Simulation summary

Within r2SCAN+U, NbMnCl6 in P-31c, #163 is found to have a lowest optic-mode frequency ω_opt,min of -105 cm^-1.